V2RhPt5 (space group Pbam) | r²SCAN | calculated band gap with spin-orbit coupling: 0.00 eV
Ta2Nb5Co6 (space group R-3m) | r²SCAN | calculated band gap with spin-orbit coupling: 0.00 eV